At the DFT-r2SCAN level, SrAu4Ga intermetallic (Cmcm, no. 63) shows a main component V_zz of the EFG tensor at Sr of -2.73 ×10²¹ V/m², an EFG asymmetry parameter η at the Sr site of 0.67, a magnitude of C_Q(Sr) of 20.1 MHz, a highest nuclear quadrupole resonance frequency of strontium of 3.23 MHz, a main component V_zz of the EFG tensor at Ga of 5.87 ×10²¹ V/m² and an EFG asymmetry parameter η at the Ga site of 0.61. At the DFT-r2SCAN level, ScTiCu4GaAl (P4/mmm, no. 123) shows a main component V_zz of the EFG tensor at Ga of 1.06 ×10²¹ V/m², an EFG asymmetry parameter η at the Ga site of 0.00, a magnitude of C_Q(Ga) of 4.36 MHz, a highest nuclear quadrupole resonance frequency of gallium of 2.18 MHz, a main component V_zz of the EFG tensor at Al of -0.07 ×10²¹ V/m² and an EFG asymmetry parameter η at the Al site of 0.00. At the r2SCAN+rVV10 level, C18H6Br2Cl6N (P-1) shows a main component V_zz of the EFG tensor at N of -9.43 ×10²¹ V/m², an EFG asymmetry parameter η at the N site of 0.31, a magnitude of C_Q(N) of 4.66 MHz and a highest nuclear quadrupole resonance frequency of nitrogen of 3.86 MHz. At the r2SCAN+rVV10 level, CsRb2BAs2 (C2/c) shows a main component V_zz of the EFG tensor at Cs of -5.09 ×10²¹ V/m², an EFG asymmetry parameter η at the Cs site of 0.95, a magnitude of C_Q(Cs) of 0.422 MHz, a highest nuclear quadrupole resonance frequency of cesium of 0.082 MHz, a main component V_zz of the EFG tensor at Rb of 2.98 ×10²¹ V/m² and an EFG asymmetry parameter η at the Rb site of 0.29. According to DFT-r2SCAN, Sc4MgAu5 intermetallic (P4/mmm, no. 123) has a main component V_zz of the EFG tensor at Mg of -0.33 ×10²¹ V/m², an EFG asymmetry parameter η at the Mg site of 0.00, a magnitude of C_Q(Mg) of 1.57 MHz and a highest nuclear quadrupole resonance frequency of magnesium of 0.472 MHz. At the r2SCAN+rVV10 level, CsKEu2Sb2 (P4mm) shows a main component V_zz of the EFG tensor at Cs of 1.33 ×10²¹ V/m², an EFG asymmetry parameter η at the Cs site of 0.00, a magnitude of C_Q(Cs) of 0.111 MHz, a highest nuclear quadrupole resonance frequency of cesium of 0.024 MHz, a main component V_zz of the EFG tensor at K of -0.55 ×10²¹ V/m² and an EFG asymmetry parameter η at the K site of 0.00. According to r2SCAN+U, the sodium barium iron fluoride NaBaFe2F9 (P21/c, no. 14) has a main component V_zz of the EFG tensor at Na of 0.97 ×10²¹ V/m², an EFG asymmetry parameter η at the Na site of 0.93, a magnitude of C_Q(Na) of 2.43 MHz, a highest nuclear quadrupole resonance frequency of sodium of 1.38 MHz, a main component V_zz of the EFG tensor at Ba of 5.55 ×10²¹ V/m² and an EFG asymmetry parameter η at the Ba site of 0.39. At the DFT-r2SCAN level, MgNiPd4Ga2 intermetallic (P4/mmm, no. 123) shows a main component V_zz of the EFG tensor at Mg of -0.45 ×10²¹ V/m², an EFG asymmetry parameter η at the Mg site of 0.00, a magnitude of C_Q(Mg) of 2.18 MHz, a highest nuclear quadrupole resonance frequency of magnesium of 0.653 MHz, a main component V_zz of the EFG tensor at Ni of -3.67 ×10²¹ V/m² and an EFG asymmetry parameter η at the Ni site of 0.00.